Q: What does r2SCAN meta-GGA give for O7 Si2 Sr1 Zr1 [#5] (300 K)?
A: The force from third-order IFCs as % of that from second-order IFCs at classical thermal displacements is 13, the percent of heat-carrying phonon scattering due to four-phonon processes is 14 and the 100 × κC/(κP + κC) is 8.

Task: estimate the r2SCAN+rVV10 result for Mn2 P1 S6 [#162] (300 K).
Answer: force from third-order IFCs as % of that from second-order IFCs at classical thermal displacements 15, percent of heat-carrying phonon scattering due to four-phonon processes 6 and 100 × κC/(κP + κC) 1

Task: estimate the r2SCAN+rVV10 result for Mn1 Pt1 Se4 [#12] (300 K).
Answer: force from third-order IFCs as % of that from second-order IFCs at classical thermal displacements 17, percent of heat-carrying phonon scattering due to four-phonon processes 5 and 100 × κC/(κP + κC) 0.00

Q: What does r2SCAN meta-GGA give for FeCo2B [Pnma] (at 300 K)?
A: The force from third-order IFCs as % of that from second-order IFCs at classical thermal displacements is 15, the percent of heat-carrying phonon scattering due to four-phonon processes is 6 and the 100 × κC/(κP + κC) is 2.

Q: What does r2SCAN meta-GGA give for Mg6 O8 Ti1 [#225] (600 K)?
A: The force from third-order IFCs as % of that from second-order IFCs at classical thermal displacements is 19, the percent of heat-carrying phonon scattering due to four-phonon processes is 9 and the 100 × κC/(κP + κC) is 16.

Q: What does r2SCAN+rVV10 give for S3 Se1 Sn3 [#11] (300 K)?
A: The force from third-order IFCs as % of that from second-order IFCs at classical thermal displacements is 20, the percent of heat-carrying phonon scattering due to four-phonon processes is 19 and the 100 × κC/(κP + κC) is 15.

Q: What does r2SCAN meta-GGA give for Al1 S7 V1 Y3 [#173] (600 K)?
A: The force from third-order IFCs as % of that from second-order IFCs at classical thermal displacements is 24, the percent of heat-carrying phonon scattering due to four-phonon processes is 10 and the 100 × κC/(κP + κC) is 27.

Task: estimate the r2SCAN meta-GGA result for Li4 N3 Ta1 [#73] (600 K).
Answer: force from third-order IFCs as % of that from second-order IFCs at classical thermal displacements 24, percent of heat-carrying phonon scattering due to four-phonon processes 10 and 100 × κC/(κP + κC) 24

Q: What does r2SCAN meta-GGA give for Ge1 Ho1 Na1 O4 [#62] (600 K)?
A: The force from third-order IFCs as % of that from second-order IFCs at classical thermal displacements is 22, the percent of heat-carrying phonon scattering due to four-phonon processes is 10 and the 100 × κC/(κP + κC) is 17.

Task: estimate the r2SCAN meta-GGA result for Co7 Nb2 [#69] (300 K).
Answer: force from third-order IFCs as % of that from second-order IFCs at classical thermal displacements 14, percent of heat-carrying phonon scattering due to four-phonon processes 9 and 100 × κC/(κP + κC) 2

Q: What does r2SCAN meta-GGA give for Zn₂As₂O₇ (zinc pyroarsenate) [#15] (300 K)?
A: The force from third-order IFCs as % of that from second-order IFCs at classical thermal displacements is 16, the percent of heat-carrying phonon scattering due to four-phonon processes is 23 and the 100 × κC/(κP + κC) is 22.

Q: What does r2SCAN meta-GGA give for C1 Hf2 N4 [#164] (300 K)?
A: The force from third-order IFCs as % of that from second-order IFCs at classical thermal displacements is 14, the percent of heat-carrying phonon scattering due to four-phonon processes is 24 and the 100 × κC/(κP + κC) is 6.